Simulation summary

| crystal | method | remark | inverse interface capacitance with frozen ions [m²/F] | added equivalent oxide thickness with frozen ions [Å] |
|---|---|---|---|---|
| Mo(110) with a cubic LaAlO₃(110) (distorted by relaxation) overlayer | r2SCAN+rVV10 | an idealized interface; this method failed its lab check | -1.3 | -0.4 |